Simulation summary

1. Ni₃Si₄ (C2/m): PET-OMat-S (machine-learned potential) volume of the conventional unit cell (Z = 2) 182.5 Å³